SrZn2As2(0001) [P-3m1] with an Al2O3(0001) [R-3c] overlayer / r2SCAN+rVV10 with HSE06 band edges / valence band offset of Al2O3 with respect to SrZn2As2: -3.52 eV / conduction band offset of Al2O3 with respect to SrZn2As2: 3.59 eV